Compound, Symmetry, Functional, Remark, Result
LuInGa2O6, "P-3m1, no. 164", PBE, -, unit-cell volume (Z = 1) 122.7 Å³
WOF4, P-1, PBEsol, it relaxed far from the starting structure, cell volume 452.2 Å³; number of formula units Z 4
CdZnGa4O8, "F-43m, no. 216", MACE-MPA-0 (machine-learned potential), -, conventional cell volume 635.9 Å³; number of atoms in the cell 56; volume per atom 11.35 Å³
Ta3Fe8Al, "P3m1, no. 156", r²SCAN, -, unit cell volume 158.3 Å³; number of atoms in the cell 12
HgPb3Se2Te2, "R3m, no. 160", PBEsol, -, unit cell volume (hexagonal axes) 703.6 Å³; number of atoms in the cell 24
GaAlN2, "Pm, no. 6", PET-OMAD-S (machine-learned potential), -, unit-cell volume 106.2 Å³; number of formula units Z 3
KNa2P, "R3m, no. 160", HSE06, -, "conventional cell volume (hexagonal axes, Z = 3) 363.6 Å³; volume per atom 30.30 Å³"
Y2HfN3, "Immm, no. 71", r²SCAN, -, cell volume V 161.0 Å³; number of formula units Z 2
Na3W2O7, Cmc21, r2SCAN+rVV10, -, unit cell volume 572.2 Å³; number of formula units Z 4
trigonal Se, P3121, optB88-vdW, doubtful: it relaxed to a cell whose proportions differ from the given one's by over 8%, unit-cell volume 77.61 Å³; number of atoms in the cell 3
VPt2Se4Te2, "C2/m, no. 12", PBE+D3(BJ), -, unit cell volume 389.0 Å³; number of formula units Z 2; volume per atom 21.61 Å³
Ca3Zn4As4, "Immm, no. 71", PBEsol, -, unit cell volume 438.5 Å³; number of formula units Z 2
Ca2MgPd2, Immm, r²SCAN, -, volume of the unit cell (10 atoms) 226.5 Å³
CsRb3Pt2Cl12, "P-4m2, no. 115", r²SCAN, -, unit cell volume 511.9 Å³; number of atoms in the cell 18
Pt3Ni7, "Amm2, no. 38", PBEsol, -, unit cell volume (20 atoms) 237.9 Å³
YCu3O6, "C2/m, no. 12", r²SCAN, -, volume of the conventional unit cell (20 atoms) 257.0 Å³
HgBe4S5, "I-4, no. 82", r²SCAN, -, volume of the conventional unit cell (20 atoms) 325.6 Å³
Ba2GaGeN, "P21/m, no. 11", r2SCAN+rVV10, -, unit cell volume (10 atoms) 265.8 Å³; volume per atom 26.58 Å³
Mo2NP, P-6m2, PBE, -, cell volume V (Z = 1) 48.93 Å³
K3GdF6, "P21/c, no. 14", RPBE, -, cell volume (20 atoms) 430.2 Å³
Cs2Sr(TeO4)(TeO3), "P3m1, no. 156", r²SCAN, -, cell volume (12 atoms) 287.3 Å³
BaSrTi2O6, "I4mm, no. 107", MACE-MPA-0 (machine-learned potential), -, unit cell volume (20 atoms) 257.5 Å³
La4Sn2O, "P21/m, no. 11", r²SCAN, -, cell volume V (Z = 2) 427.6 Å³; volume per atom 30.54 Å³
B2 TiRu, -, r²SCAN, -, cell volume V 28.93 Å³; number of atoms in the cell 2